According to DFT-r2SCAN, NaZnZr2F11 (C2/m) (remark: has imaginary modes) has a minimum phonon frequency (negative if imaginary) of -69 1/cm, a frequency of the highest phonon mode of 675 1/cm and a maximum ωLO(Γ) of 675 1/cm. At the DFT-r2SCAN level, monoclinic K2Ti2O5 (C2/m, no. 12) (remark: has imaginary modes) shows a minimum phonon frequency (negative if imaginary) of -30 1/cm, a frequency of the highest phonon mode of 936 1/cm and a maximum ωLO(Γ) of 936 1/cm. At the DFT-r2SCAN level, orthorhombic CuTaO3 (Pnma, no. 62) (remark: has imaginary modes) shows a minimum phonon frequency (negative if imaginary) of -29 1/cm and a frequency of the highest phonon mode of 855 1/cm. According to DFT-r2SCAN, monoclinic InAlF4 (C2/c, no. 15) (remark: has imaginary modes) has a minimum phonon frequency (negative if imaginary) of -37 1/cm, a frequency of the highest phonon mode of 757 1/cm and a maximum ωLO(Γ) of 756 1/cm. According to DFT-r2SCAN, tetragonal Sr2NdCu2NbO8 (I4/mcm, no. 140) (remark: has imaginary modes) has a minimum phonon frequency (negative if imaginary) of -100 1/cm and a frequency of the highest phonon mode of 851 1/cm. According to r²SCAN+rVV10, orthorhombic Tl5Nb2S4Cl9 (Immm, no. 71) (remark: has imaginary modes) has a minimum phonon frequency (negative if imaginary) of -46 1/cm and a frequency of the highest phonon mode of 595 1/cm. At the DFT-r2SCAN level, orthorhombic KNaSiF6 (Pnma, no. 62) (remark: has imaginary modes) shows a minimum phonon frequency (negative if imaginary) of -53 1/cm, a frequency of the highest phonon mode of 826 1/cm and a maximum ωLO(Γ) of 826 1/cm.